TlAsP<sub>2</sub>Se<sub>6</sub> (P2<sub>1</sub>) was studied in r2SCAN+rVV10, where its unit cell volume (20 atoms) equals 534.2 Å³ and its volume per atom equals 26.71 Å³.